Calculated properties

formula & space group & case & functional & result \\
\hline
interface of AlGaP (Al fraction 0.25) with GaPSb (Sb fraction 0.1875), coherently strained to (001)-oriented GaP$_{0.875}$Sb$_{0.125}$ & - & - & HSE06 + SOC & conduction band discontinuity ΔE$_{c}$ (positive if higher in GaP$_{0.8125}$Sb$_{0.1875}$) 0.173 eV; valence band discontinuity ΔE$_{v}$ (positive if higher in Al$_{0.25}$Ga$_{0.75}$P) -0.610 eV; theoretical E$_{g}$(Al$_{0.25}$Ga$_{0.75}$P) 2.074 eV; theoretical E$_{g}$(GaP$_{0.8125}$Sb$_{0.1875}$) 1.636 eV \\
cubic Nb$_{3}$Ir & Pm$\bar{3}$n, cubic & - & DFT-r2SCAN & mean on-site force constant Φ$_{ii}$ of Nb 200 N/m; mean on-site force constant Φ$_{ii}$ of Ir 160 N/m \\
rhombohedral CsNdS$_{2}$ & R$\bar{3}$m, rhombohedral & conduction-band electrons & r²SCAN + SOC & S (900 K, doping 1e+18 cm⁻³) -666 μV/K; S (900 K, doping 1e+19 cm⁻³) -468 μV/K; S (900 K, doping 1e+20 cm⁻³) -273 μV/K; S (900 K, doping 1e+21 cm⁻³) -107 μV/K \\
orthorhombic Rh$_{3}$Co$_{7}$ & Amm2, orthorhombic & - & DFT-r2SCAN & theoretical E$_{gap}$ 0.00 eV \\